Simulation summary

Calculations on Hf2Zr4Sn3C3 (C2/c) with r²SCAN yield a states at Fermi level with spin-orbit coupling of 0.37 per eV per atom.
With r²SCAN, we obtain for La4Ni2In5 (P2/m) a resistivity times mean free path along worst axis of 26.4 ×10⁻¹⁶ Ω m².